## SnPb5Na2 (P4/mmm)
PBEsol results
ωln: 6.2 meV
clean-limit London penetration depth: 39 nm
clean-limit coherence length: 128 nm
superconducting gap variation over the Fermi surface: 31 %
λ⟨ω²⟩: 53 meV²